Simulation summary

Compound, Symmetry, Method, Unit cell volume [Å³], Number of formula units Z
titanium tin hydride (Ti7Sn3H2), "Cmmm, orthorhombic", r2SCAN, 366.5, 2
magnesium zinc phosphide (MgZn2P2), "P-3m1, trigonal", HSE06, 87.39, 1